First-principles data

[r2SCAN] YAgZn10 in #47: absorption of a small sphere in water (400 to 700 nm) = 11 μm²/μm³, absorption of a small sphere in water (700 to 1350 nm) = 4.8 μm²/μm³
[r2SCAN] Sr2CuAu4Ge3 in #115: electrons per atom (filled shells, Cu 3d) = 9.8, band centre from the Fermi level (filled shells, Cu 3d) = -2.42 eV, electrons per atom (filled shells, Au 5d) = 9.6, band centre from the Fermi level (filled shells, Au 5d) = -5.11 eV, electrons per atom (filled shells, Ge 4s) = 1.7, band centre from the Fermi level (filled shells, Ge 4s) = -8.69 eV
[r2SCAN] AlPd on amorphous ZrO2 (remark: a learned potential made the glass; this method failed a lab check: effective work function on HfO₂): effective work function = 3.92 eV
[r2SCAN] Ho2O2(CN2) in P-3m1: isochoric specific heat at 298 K = 0.314 J/(g K)
[r2SCAN] RuRh2Al3 in #123: density of states within about 0.2 eV of the Fermi level = 0.252 states/eV per atom, Drude plasma energy (mean over directions) = 4.967 eV, Drude plasma energy (in the basal plane) = 5.107 eV, Drude plasma energy (along c) = 4.673 eV, resistivity times mean free path, ρλ (mean over directions) = 15.52 10⁻¹⁶ Ω m², resistivity times mean free path, ρλ (in the basal plane) = 14.13 10⁻¹⁶ Ω m²
[r2SCAN] Sr3W2N6 in #139, (001)-oriented surface, outermost layer N, subsurface Sr: surface energy = 0.58 J/m²
[r2SCAN+rVV10] I4/mmm In(110) on Pnma ZrGe(001): work of separation = 1.57 J/m², shortest distance across = 2.80 Å, contact potential = 0.218 eV
[r2SCAN+rVV10] La2U2Se9 in #51: permittivity at 633 nm (ε1) = 4.7, permittivity at 633 nm (ε2) = 5.4
[r2SCAN with HSE06 band edges] Cu2Al2Se3S in #5, missing S atom (V_{S}): emission width at 300 K (hole capture at charge -1) = 0.27 eV
[r2SCAN] HfTaMn4 in #164: states at the Fermi level = 0.63 per eV per atom
[r2SCAN+U shifted to the HSE06 gap] infinite-layer SrFeO2 in #123: refractive index at 589 nm (across c) = 2.20, refractive index at 589 nm (along c) = 2.79
[r2SCAN] GaAlO3 in #33 (remark: without LO-TO splitting): highest zone-center phonon frequency = 855 cm⁻¹